First-principles data

GGA-PBEsol predicts that α-molybdenum diboride has a cell volume V of 25.88 Å³, a number of atoms in the cell of 3 and a volume per atom of 8.626 Å³. r2SCAN meta-GGA predicts that Zn₅Al₇ [Pmm2, No. 25] has a cell volume V of 184.9 Å³ and a number of atoms in the cell of 12. PET-OMat-S (machine-learned potential) gives FePd2Ni [P2/m] a cell volume V (Z = 1) of 51.96 Å³. PET-OMat-S (machine-learned potential) gives IrNiSn₄ [R3̄m, No. 166] a cell volume V (hexagonal axes, 18 atoms) of 386.8 Å³. r2SCAN meta-GGA gives BiTeO₄ [C2/c, No. 15] a cell volume V of 348.2 Å³ and a number of atoms in the cell of 24. r2SCAN meta-GGA predicts that BiGaO₃ [Cm, No. 8] has a cell volume V (Z = 2) of 130.3 Å³ and a volume per atom of 13.03 Å³. r²SCANh predicts that diaspore (aluminum oxyhydroxide) has a cell volume V (16 atoms) of 117.0 Å³. HSE06 hybrid DFT predicts that MgCdTe₂ [R3m, No. 160] has a cell volume V (hexagonal axes) of 829.3 Å³ and a number of formula units Z of 6. GGA-PBEsol predicts that MgNiIr [Cmcm, No. 63] has a cell volume V (Z = 8) of 341.8 Å³. r2SCAN meta-GGA predicts that Ga₆As₅N [P31m, No. 157] has a cell volume V (Z = 1) of 244.5 Å³. r²SCAN+rVV10 gives C8H8O3S [P21/c] a cell volume V (Z = 4) of 764.0 Å³. CHGNet 0.3.0 (machine-learned potential) predicts that hexagonal-diamond Ge [P63/mmc] has a cell volume V (4 atoms) of 95.38 Å³. MS-B86bl gives MgLaCu₂ [P6₃/mmc, No. 194] a cell volume V of 167.2 Å³ and a number of atoms in the cell of 8. SevenNet-l3i5 (machine-learned potential) gives Sn₂Zn₃O₅ [Imm2, No. 44] a cell volume V of 337.7 Å³ and a number of atoms in the cell of 20. GGA-PBEsol predicts that ordered In₀.₅Ga₀.₅P₀.₅As₀.₅ [P3m1, No. 156] has a cell volume V of 96.07 Å³, a number of atoms in the cell of 4 and a volume per atom of 24.02 Å³. r²SCAN+rVV10 predicts that Fr₂Cu₂TiS₄ [P4₂/mcm, No. 132] has a cell volume V (Z = 2) of 449.1 Å³. r²SCAN+rVV10 predicts that K₂Th₂Se₅ [Cmce, No. 64] has a cell volume V of 1051 Å³ and a number of atoms in the cell of 36. GGA-PBEsol gives Ta8Hg [I4/mmm] a cell volume V (Z = 2) of 322.6 Å³. mBEEF gives Ta₈Si [I4/mmm, No. 139] a cell volume V of 303.4 Å³ and a number of formula units Z of 2. GGA-PBEsol predicts that ScInN2 [P4/nmm] has a cell volume V of 94.73 Å³ and a number of atoms in the cell of 8. r2SCAN meta-GGA predicts that Ba₂Pb₂As₂O [I4/mmm, No. 139] has a cell volume V (14 atoms) of 410.5 Å³ and a volume per atom of 29.32 Å³. PET-OMat-S (machine-learned potential) predicts that Ru₃AlNi₂ [P3m1, No. 156] has a cell volume V (Z = 1) of 77.69 Å³ and a volume per atom of 12.95 Å³. PET-OMat-S (machine-learned potential) gives Cr₈Al₃C [P422, No. 89] a cell volume V of 143.7 Å³ and a number of formula units Z of 1. SevenNet-0 (machine-learned potential) gives Nd₆IrO₁₂ [R3̄, No. 148] a cell volume V (hexagonal axes, Z = 3) of 881.9 Å³. PET-OMat-S (machine-learned potential) predicts that Pb7Sn [P3m1] has a cell volume V of 341.1 Å³ and a number of formula units Z of 1. SOGGA gives BaBi2 [I41/amd] a cell volume V (12 atoms) of 414.5 Å³. GGA-PBEsol gives ordered Ta₀.₅Nb₀.₅Mo [C2/m, No. 12] a cell volume V of 130.6 Å³, a number of atoms in the cell of 8 and a volume per atom of 16.32 Å³. r2SCAN meta-GGA predicts that double perovskite Ba₂CdTeO₆ has a cell volume V of 586.8 Å³ and a number of atoms in the cell of 40. rev-vdW-DF2 predicts that CO₂ (carbon dioxide) [P4₂/mnm, No. 136] has a cell volume V of 85.43 Å³ and a number of atoms in the cell of 6. GFN1-xTB (tight binding) predicts that InGa₅P₅Sb [P3m1, No. 156] has a cell volume V of 285.1 Å³, a number of atoms in the cell of 12 and a volume per atom of 23.76 Å³. PBEsol+D3(BJ) gives ZnTe (zinc telluride) a cell volume V (Z = 4) of 222.5 Å³ and a volume per atom of 27.81 Å³. r2SCAN meta-GGA gives CsAg2BaTe4 [I4mm] a cell volume V (Z = 2) of 544.6 Å³ and a volume per atom of 34.04 Å³.